Task: estimate the r2SCAN result for an AlN₂Zr₄(130) slab in Cmcm.
Answer: adsorption energy of whole H2O in r2SCAN -0.90 eV

Task: estimate the r2SCAN result for a NiPr₃(010) slab in Pnma.
Answer: adsorption energy of whole H2O in r2SCAN -0.88 eV